First-principles data

r²SCAN gives Zn4RhIrSi2 [P-6m2, hexagonal] a volume of the conventional unit cell (8 atoms) of 116.4 Å³.

PBEsol predicts that Cd4PbS5 [Imm2, orthorhombic] has a volume of the conventional unit cell (20 atoms) of 529.9 Å³ and a volume per atom of 26.49 Å³.

r2SCAN+rVV10 gives InBiSe2 [P4/mmm, tetragonal] a volume of the conventional unit cell of 107.5 Å³ and a number of formula units Z of 1.

GFN1-xTB (tight binding) predicts that Ge5Sn [Imm2, orthorhombic] has a volume of the conventional unit cell of 304.8 Å³ and a number of formula units Z of 2.

r²SCAN predicts that AlZnAuCu [F-43m, cubic] has a volume of the conventional unit cell of 228.8 Å³, a number of formula units Z of 4 and a volume per atom of 14.30 Å³.

r²SCAN gives PtCuAsS3 [P2_1, monoclinic] a volume of the conventional unit cell (12 atoms) of 204.4 Å³ and a volume per atom of 17.03 Å³.

r²SCAN gives MoV [Pm-3m, cubic] a volume of the conventional unit cell of 28.66 Å³, a number of atoms in the cell of 2 and a volume per atom of 14.33 Å³.

PBEsol gives ScZr5Rh6 [Cmmm] a volume of the conventional unit cell (Z = 2) of 410.0 Å³.

r2SCAN+D4 gives silicon-I a volume of the conventional unit cell of 160.0 Å³ and a number of atoms in the cell of 8.

MACE-MPA-0 (machine-learned potential) predicts that ZnPt2Sc [I4/mmm, tetragonal] has a volume of the conventional unit cell of 128.6 Å³ and a number of formula units Z of 2.

PET-OMAD-S (machine-learned potential) gives Al2Te5 [I4/m, tetragonal] a volume of the conventional unit cell (14 atoms) of 425.6 Å³.

r2SCAN+rVV10 gives UCe3Rb4S8 [R-3m, rhombohedral] a volume of the conventional unit cell (hexagonal axes, 48 atoms) of 1413 Å³.

HISS+SOC predicts that Al4GaN2P3 [I-4m2, tetragonal] has a volume of the conventional unit cell (Z = 2) of 310.7 Å³.

r²SCAN predicts that dipotassium imidodisulfate [C2/c, monoclinic] has a volume of the conventional unit cell of 667.2 Å³ and a number of formula units Z of 4.

r2SCAN+U+rVV10 gives Ni4CaO8 [R-3m, rhombohedral] a volume of the conventional unit cell (hexagonal axes) of 459.4 Å³, a number of atoms in the cell of 39 and a volume per atom of 11.78 Å³.

PBEsol predicts that LiAlGe [F-43m] has a volume of the conventional unit cell of 211.3 Å³, a number of formula units Z of 4 and a volume per atom of 17.61 Å³.

r2SCAN+rVV10 predicts that Ga4Te3Se [P63/mmc] has a volume of the conventional unit cell of 924.8 Å³ and a number of formula units Z of 4.

r²SCAN gives YCeS3 [Pnma, orthorhombic] a volume of the conventional unit cell of 459.8 Å³, a number of formula units Z of 4 and a volume per atom of 22.99 Å³.

AM05 gives Sr4La [R-3m, rhombohedral] a volume of the conventional unit cell (hexagonal axes, Z = 3) of 693.2 Å³ and a volume per atom of 46.21 Å³.

r²SCAN gives Nb2Ta4C5 [R-3m, rhombohedral] a volume of the conventional unit cell (hexagonal axes, Z = 3) of 393.0 Å³ and a volume per atom of 11.91 Å³.

r2SCAN+rVV10 predicts that SiH [P-3m1] has a volume of the conventional unit cell of 64.72 Å³ and a number of formula units Z of 2.

HSE12s predicts that HgSb2 [I4122] has a volume of the conventional unit cell (12 atoms) of 387.0 Å³.

r2SCAN+rVV10 gives AuKPSe2S [C2/m, monoclinic] a volume of the conventional unit cell (24 atoms) of 621.1 Å³.

PBEsol gives Sn2PbBaO6 [P4/mmm, tetragonal] a volume of the conventional unit cell (10 atoms) of 137.9 Å³ and a volume per atom of 13.79 Å³.